{"formula": "NaBC₆H₃F₅", "sg": "P2₁", "xc": "r2SCAN+rVV10 shifted to the HSE06 gap", "refractive index in the long-wavelength limit": 1.65, "clamped-ion dielectric permittivity ε(∞)": 2.73, "real refractive index (589 nm)": 1.69, "long-wavelength birefringence": 0.241, "optical birefringence at 589 nm": 0.265, "V-number": 29}
{"formula": "LaTaC2", "sg": "R-3m", "xc": "PET-OMat-S (machine-learned potential)", "min. optical phonon freq. at Γ (imag. as negative) [cm^-1]": 97.38}
{"formula": "Y₇RuI₁₂", "sg": "R3̄", "xc": "r2SCAN+rVV10", "bulk modulus B [GPa]": 21.2}
{"formula": "Lu4Zr3O12", "sg": "P1", "xc": "r²SCAN", "one-dimensional √⟨u²⟩ for O at 0 K [pm]": 5.4, "one-dimensional √⟨u²⟩ for O at 300 K [pm]": 7.7, "one-dimensional √⟨u²⟩ for Zr at 0 K [pm]": 3.3, "one-dimensional √⟨u²⟩ for Zr at 300 K [pm]": 6.2, "one-dimensional √⟨u²⟩ for Lu at 0 K [pm]": 3.0, "one-dimensional √⟨u²⟩ for Lu at 300 K [pm]": 6.5}
{"formula": "BaPd₂Au", "sg": "R3̄m", "xc": "r²SCAN", "bare intraband plasma frequency ħω_p [eV]": 2.57, "minimum Drude plasma frequency over polarization directions [eV]": 2.39, "energy of the lowest plasmon mode [eV]": 23.42, "absorptance averaged over the solar spectrum in the opaque limit [%]": 49, "T_lum (film thickness 10 nm) [%]": 25, "spectral extent of optical hyperbolicity [eV]": 0.00}
{"formula": "Sc₂GaAlN₄", "sg": "P4mm", "xc": "r²SCAN", "min. optical phonon freq. at Γ (imag. as negative) [cm^-1]": -68.65}
{"formula": "BaSrCdAs₂", "sg": "Cmc2₁", "xc": "r2SCAN+D3(BJ)-ATM", "remark": "doubtful", "static relative permittivity": 16.4}
{"formula": "AuPbBi", "sg": "P3m1", "xc": "PET-OMat-S (machine-learned potential)", "ΔH_f [eV per atom]": -0.03}
{"formula": "CaSnVF₆", "sg": "P3̄1c", "xc": "HSE06", "calculated smallest direct band-gap energy E_g,dir [eV]": 2.91, "calculated band gap with SOC [eV]": 2.83}
{"formula": "Ga₂AlN₃", "sg": "Imm2", "case": "Gaᵢ", "xc": "HSE06", "ε(0/+) − E_v [eV]": 3.58, "E_c − ε(0/+) [eV]": 0.19}
{"formula": "cubic perovskite CsEuF₃", "xc": "r²SCAN", "rigidity modulus [GPa]": 20.9, "Young modulus [GPa]": 54.5, "Poisson's ratio ν": 0.30, "calculated density [g/cc]": 5.20, "bulk modulus B [GPa]": 46.1, "universal anisotropic index": 2.0}
{"formula": "Li₇NbO₆", "sg": "R3", "xc": "r²SCAN", "slope of the CB edge energy vs. temperature at T = 300 K in a fixed cell [meV/K]": -0.33, "CBM ZPR (fixed lattice) [meV]": -491, "conduction band edge shift at 300 K (fixed lattice) [meV]": -535}
{"formula": "CaAu3Sb2", "sg": "Immm", "xc": "r²SCAN", "N(E_F) including spin-orbit coupling [per eV per atom]": 0.28}
{"formula": "KBe₂InF₈", "sg": "C2/m", "xc": "r²SCAN", "energy above hull (E_hull) [meV atom⁻¹]": 29, "cohesive energy [eV per atom]": 4.70, "calculated density [g/cc]": 3.12}
{"formula": "C₁₂H₁₆FeN₂O₈", "sg": "P1̄", "xc": "r2SCAN+rVV10", "spontaneous magnetization [T]": 0.14}
{"formula": "MgAu₆Ga", "sg": "P4/mmm", "xc": "r²SCAN", "remark": "metallic, and in good metals electrons carry most of the heat", "Pugh's ductility index (B/G)": 11.4, "longitudinal sound velocity [km/s]": 3.04, "transverse sound velocity [km/s]": 0.85, "Debye sound velocity v_D [km/s]": 0.97, "T_Debye [K]": 112, "minimum lattice thermal conductivity κ_min [W/mK]": 0.40}
{"formula": "MgTaPd₆", "sg": "P4/mmm", "xc": "rev-vdW-DF2", "DOS within ~0.4 eV of E_F [states/eV per atom]": 0.537}
{"formula": "LaGeBO₅ stillwellite", "sg": "P3₁", "xc": "HSE06", "calculated bandgap energy [eV]": 6.09}
{"formula": "pyrochlore Tb₂Ti₂O₇", "xc": "r2SCAN shifted to the HSE06 gap", "remark": "4f levels left out", "refractive index in the long-wavelength limit": 2.19, "clamped-ion dielectric permittivity ε(∞)": 4.80, "real refractive index (589 nm)": 2.26, "V-number": 24, "optical absorption edge at 1 μm⁻¹ (direct transitions only) [eV]": 4.51, "calculated onset–gap separation (E_onset − E_gap) [eV]": 0.02}
{"formula": "RaSrN₄", "sg": "C2", "xc": "r²SCAN", "N(E_F) including spin-orbit coupling [per eV per atom]": 0.24}
{"formula": "(001) cristobalite-type GeO₂ surface", "sg": "P4₁2₁2", "case": "7.2 Å thin film", "xc": "PBEsol", "surface electron affinity (EA) [eV]": 5.87}
{"formula": "Mg₃Cd₂HgSe₆", "sg": "P3m1", "xc": "SG4", "average electron effective mass [m₀]": 0.09}
{"formula": "PtZnGe", "sg": "F-43m", "xc": "r²SCAN", "Pt 5d projected DOS at the Fermi level (states/eV per Pt atom)": 0.29, "Zn 3d projected DOS at the Fermi level (states/eV per Zn atom)": 0.016, "Ge 4s projected DOS at the Fermi level (states/eV per Ge atom)": 0.088, "Ge 4p projected DOS at the Fermi level (states/eV per Ge atom)": 0.54}
{"formula": "Pb₇SnTe₈", "sg": "Fm3̄m", "xc": "r2SCAN and r2SCAN+rVV10", "clamped-ion dielectric permittivity ε(∞)": 25.5, "n": 5.05, "birefringence": 0.000, "R (below E_g)": 0.448, "electronic polarisability [Å³ per formula unit]": 115, "largest ω_LO among the polar modes [cm^-1]": 120}
{"formula": "La₃Cd₄", "sg": "Immm", "xc": "r²SCAN", "ΔH_f [eV per atom]": -0.36}
{"formula": "C12Cl8N4S2", "sg": "C2/m", "case": "at 2 GPa", "xc": "HSE06+D3", "cell length a [Å]": 9.745, "lattice parameter b [Å]": 6.412, "unit-cell edge length c [Å]": 12.90, "calculated density [g/cc]": 2.259, "mean nearest-neighbor separation [Å]": 1.482, "distance from nitrogen to the closest atom in its first coordination shell [Å]": 1.296}
{"formula": "Ba2Cu3P4", "sg": "Ibam", "xc": "HSE06 + SOC", "Seebeck tensor component S_aa at 300 K without doping [uV/K]": -3, "Seebeck tensor component S_aa at 600 K without doping [uV/K]": -8, "Seebeck tensor component S_aa at 900 K without doping [uV/K]": -10, "undoped thermopower at 300 K with ∇T along b [uV/K]": 4, "undoped thermopower at 600 K with ∇T along b [uV/K]": 6, "undoped thermopower at 900 K with ∇T along b [uV/K]": 6}
{"formula": "Ca₄IrO₆", "sg": "R3̄c", "xc": "r²SCAN", "remark": "without LO-TO splitting", "highest-frequency Γ mode without LO–TO splitting [cm^-1]": 645}
{"formula": "P-Cu₂MoS₄", "xc": "r2SCAN+rVV10", "energy above hull (E_hull) [meV atom⁻¹]": 75, "cohesive energy [eV per atom]": 4.31, "calculated density [g/cc]": 3.93}
{"formula": "SrCaSn", "sg": "P6̄2m", "xc": "r2SCAN shifted to the HSE06 gap", "refractive index in the long-wavelength limit": 4.19, "clamped-ion dielectric permittivity ε(∞)": 17.6, "real refractive index (589 nm)": 3.49, "long-wavelength birefringence": 1.084, "optical birefringence at 589 nm": 0.629, "optical absorption edge at 1 μm⁻¹ (direct transitions only) [eV]": 0.31}
{"formula": "Ti3AuH3", "sg": "Pm-3n", "xc": "r²SCAN", "σ_abs/V for a small spherical nanoparticle in water at λ = 400–700 nm [μm²/μm³]": 18, "σ_abs/V for a small spherical nanoparticle in water at λ = 700–1350 nm [μm²/μm³]": 4.6}
{"formula": "KNa3S2", "sg": "P-4m2", "xc": "HSE06", "average electron effective mass [m₀]": 0.32}